First-principles data

With Eliashberg theory (on r2SCAN's linear response, with PBEsol's spin-orbit correction), we obtain for trigonal CaPb5 [P-3m1] (spin-orbit: if heavy) a ξ_clean (r²SCAN, incl. spin-orbit coupling correction, if any) of 38 nm, a relative spread of the superconducting gap over the Fermi surface (r2SCAN, with any SOC correction) of 14 % and a λ × mean-squared phonon energy from r2SCAN (SOC correction included, if any) of 49 meV².